DFT results

compound & symmetry & theory & remark & result \\
\hline
Zn$_2$GeS$_4$ & I$\bar{4}$, No. 82 & r2SCAN & - & magnetic moment 0.00 μB/formula unit \\
Na$_6$Zn(SO$_4$)$_4$·2H$_2$O & P$\bar{1}$, No. 2 & r²SCAN+rVV10 & - & net magnetic moment 0.00 μB/formula unit \\
YAlSn & Cmcm, No. 63 & r2SCAN & - & total magnetic moment 0.00 μB/formula unit \\
LuMo$_2$Fe$_{10}$ & Immm, No. 71 & PBE & another spin order may be lower & magnetic moment 18.12 μB per formula unit \\
NaPdUSe3 & Cmcm & r2SCAN & - & magnetic moment 0.00 μB per formula unit \\
NaFeAs$_3$O$_9$ & P$\bar{6}$c2, No. 188 & r2SCAN & - & magnetic moment 0.00 μB per formula unit \\
FrOsF$_6$ & R$\bar{3}$, No. 148 & HSEsol & other calculations of this phase find no net moment & total spin moment 3.00 μB per formula unit \\
CsHf$_3$Te$_2$ & P4/mmm, No. 123 & r²SCAN+rVV10 & - & net magnetic moment 0.00 μB per formula unit \\
HgF$_2$ (mercury(II) fluoride) & I$\bar{4}$m2, No. 119 & r2SCAN & - & total spin moment 0.00 μB per formula unit \\
Na$_2$Ti$_3$CrO$_9$ & C2/m, No. 12 & r2SCAN & another spin order may be lower & magnetic moment 2.00 μB/formula unit \\
GdGe₂₆Si₂₆Bi & R3m, No. 160 & HSEsol & the magnetic order is undecided & net magnetic moment 7.00 μB/formula unit \\
Hf4GaC2 & Cmcm & r2SCAN & - & total spin moment per formula unit 0.00 μB \\